Simulation summary

Task: estimate the r2SCAN result for monoclinic Bi$_{2}$SnTi$_{8}$ (C2/m, No. 12).
Answer: unit cell volume 416.7 Å³ and number of formula units Z 2

Task: estimate the r2SCAN+D3(BJ)-ATM result for rhombohedral GaInMg$_{3}$O$_{6}$ (R3m, No. 160).
Answer: unit cell volume (hexagonal axes) 384.7 Å³ and number of atoms in the cell 33

Q: What does PBEsol give for Al4SiO8 (C2/m)?
A: The volume of the unit cell (Z = 2) is 249.1 Å³ and the volume per atom is 9.580 Å³.

Q: What does r2SCAN give for Rb3YV2O8 (P-3m1)?
A: The unit cell volume (Z = 1) is 244.6 Å³ and the volume per atom is 17.47 Å³.